DFT results

r²SCAN+rVV10 run on BaHgGa2Cl8 in R-3 finished: energy separation ΔE to the next valence band = 1.97 eV